First-principles data

DFT-HSE06 predicts that cubic CuIrRhTi [F-43m] has a cell volume V (16 atoms) of 217.9 Å³ and a volume per atom of 13.62 Å³.
DFT-PBE predicts that rock-salt CHf has a cell volume V of 101.0 Å³ and a number of formula units Z of 4.
DFT-PBE gives orthorhombic Cs₂O₄ScY [Cmc2₁] a cell volume V (Z = 4) of 844.5 Å³.
r²SCAN+rVV10 predicts that orthorhombic BaLi₂Sn [Pmmn] has a cell volume V (8 atoms) of 223.9 Å³.
B3LYP gives rhombohedral In₇P₈PdS₈Zn₈ [R3m] a cell volume V (hexagonal axes) of 2268 Å³ and a number of atoms in the cell of 96.
DFT-PBE predicts that rock-salt PbSe [Fm-3m] has a cell volume V (Z = 4) of 239.3 Å³.
DFT-PBEsol predicts that monoclinic Al₂Ca₂Cd₃Ga₂Zn [C2] has a cell volume V of 419.4 Å³ and a number of atoms in the cell of 20.
DFT-HSE06 gives Cr4SeS5 [C2] a cell volume V of 350.6 Å³, a number of atoms in the cell of 20 and a volume per atom of 17.53 Å³.
DFT-r2SCAN gives K2Li2Th3P4 [P3m1] a cell volume V of 306.8 Å³ and a number of formula units Z of 1.
DFT-r2SCAN gives trigonal MnS₆Ti₂ [P-3m1] a cell volume V (9 atoms) of 179.1 Å³.
r²SCAN+U predicts that tetragonal F₆FeRb₂Sb [I4/mmm] has a cell volume V (Z = 2) of 372.6 Å³.
r²SCAN+U gives LiSrLa3MnO8 [Amm2] a cell volume V (Z = 2) of 365.7 Å³ and a volume per atom of 13.06 Å³.
DFT-PBE predicts that InGaSb2 [P3m1] has a cell volume V of 133.0 Å³ and a number of formula units Z of 1.
DFT-r2SCAN predicts that monoclinic Co₃MoRu₃Ti [Pm] has a cell volume V of 101.2 Å³ and a number of formula units Z of 1.
DFT-r2SCAN predicts that rhombohedral LiO₇V₆ [R-3] has a cell volume V (hexagonal axes) of 399.0 Å³ and a number of formula units Z of 3.
DFT-r2SCAN gives tetragonal AlF₆KMg [P4/nmm] a cell volume V (Z = 2) of 225.5 Å³ and a volume per atom of 12.53 Å³.